{"formula": "Pd5La", "sg": "P6/mmm", "xc": "anisotropic Eliashberg theory in PBEsol", "superconducting temperature by anisotropic Eliashberg theory [K]": 1.6}